Computed values

A N_{S} center in orthorhombic As1 Ge1 S1 [Pnna, #52] was studied in r²SCAN+rVV10 with HSE06 band edges, where its (0/1-) CTL above the VBM equals 0.89 eV and its (0/1-) CTL below the CBM equals 1.70 eV.
Within DD-RSH-CAM, a V_{Se} center in tetragonal Cd2 O1 Se1 [I-42d, #122] (remark: further charges may be stable) is found to have a (2+/1+) CTL above the VBM of 1.10 eV, a (2+/1+) CTL below the CBM of 0.03 eV, a (1+/0) CTL above the VBM of 1.14 eV and a (1+/0) CTL below the CBM of 0.00 eV.